compound & symmetry & theory & mean density of states in a window of roughly ±0.2 eV centred on E$_F$ [states/eV per atom] \\
\hline
hexagonal Al1 Ru1 Ti1 & P$\bar{6}$2m & r2SCAN & 0.861 \\